DFT results

compound; space group; system; method; remark; surface formation energy [J m⁻²]
AgInSnS4; Imma; (103) surface; DFT (r2SCAN); -; 0.44
HgZn3O4 (110) surface; Pmn21, orthorhombic; -; DFT (r2SCAN); -; 0.87
YMgCu4; Cmmm; (201) surface; DFT (r2SCAN); -; 1.34
Ta2WMoC4 (11-20) surface; P3m1, trigonal; film thickness 4.4 Å; optB88-vdW; doubtful: it includes the strain energy of another functional's geometry; 3.37
MgSnAsP (102) surface; I212121, orthorhombic; -; DFT (r2SCAN); -; 0.74
orthorhombic scandium tungstate (100) surface; -; O termination above O and WO; DFT (r2SCAN); -; 0.42
NbRhCoGa (110) surface; F-43m, cubic; film thickness 6.4 Å; DFT (r2SCAN); doubtful: it includes the strain energy of another functional's geometry; 2.18
Hf2N2S (10-10) surface; P-3m1, trigonal; half a plane of S termination above HfN; DFT (r2SCAN); -; 1.57
SbTe5 (102) surface; P2/m, monoclinic; -; r²SCAN+rVV10; perhaps lowered by a distortion; 0.33
LaOBr (lanthanum oxybromide); P4/nmm, tetragonal; (001)-oriented surface; r²SCAN+rVV10; -; 0.24
Ti2GeSi3 (012) surface; Pmmn, orthorhombic; -; DFT (r2SCAN); -; 1.51
Ni2HfSb; P63/mmc; (10-11) surface, no spin; DFT (r2SCAN); -; 0.65
Ge3Te2O12 (001) surface; P21/c, monoclinic; -; DFT (r2SCAN); -; 1.09
SrSbS2I (110) surface; P21/m, monoclinic; film thickness 4.2 Å; PET-OMat-S (machine-learned potential); -; 0.11
α-tantalum hemicarbide (0001) surface; -; Ta termination above C; DFT (r2SCAN); -; 3.13
NbAu2 (001) surface; Cmcm, orthorhombic; film thickness 4.8 Å; SOGGA; doubtful: it includes the strain energy of another functional's geometry; 1.37